First-principles data

1. Ba4BrHN2 (R-3m): diffusion Monte Carlo on cohesion (with LDA's fixed nodes) cohesive energy by diffusion Monte Carlo 3.71 eV per atom
2. Ca4O5Sr (I4/m): diffusion Monte Carlo on cohesion (with LDA's fixed nodes) cohesive energy by diffusion Monte Carlo 5.39 eV per atom
3. Al2PSb (I-42d): diffusion Monte Carlo on cohesion (with LDA's fixed nodes) cohesive energy by diffusion Monte Carlo 3.74 eV per atom